r²SCAN+rVV10 predicts that non-crystalline Si0.69B0.31O0.83N0.68 (remark: a learned potential made the glass) has a vibrational contribution to the entropy at 300 K of 1.37 k_B per atom and a zero-point energy (ZPE) of 116 meV/atom. r²SCAN gives Sc2HfS5 (Cmcm, no. 63) a constant-volume heat capacity at 50 K of 45.6 J/(mol K), a constant-volume heat capacity at 100 K of 103.2 J/(mol K), a constant-volume heat capacity at 200 K of 160.8 J/(mol K), a constant-volume heat capacity at 298 K of 180.0 J/(mol K), a constant-volume heat capacity at 600 K of 194.4 J/(mol K) and a constant-volume heat capacity at 1000 K of 197.6 J/(mol K). r²SCAN predicts that Ir2FeAl (Fm-3m, no. 225) has an energy above the convex hull of 20 meV/atom, a cohesive energy of 6.24 eV atom⁻¹, a DOS(EF) of 0.50 per eV per atom, a Sommerfeld parameter γ from the bare DOS at EF of 4.72 mJ/(mol K²), a volumetric mass density of 14.34 g/cm3 and a heat of formation with spin-orbit effects included of -0.592 eV atom⁻¹. r²SCAN predicts that Hf6AlSn2 (P-62m, no. 189) has an energy above the convex hull of 17 meV/atom, a cohesive energy of 5.74 eV atom⁻¹, a DOS(EF) of 0.49 per eV per atom, a Sommerfeld parameter γ from the bare DOS at EF of 10.35 mJ/(mol K²), a volumetric mass density of 11.45 g/cm3 and a heat of formation with spin-orbit effects included of -0.382 eV atom⁻¹.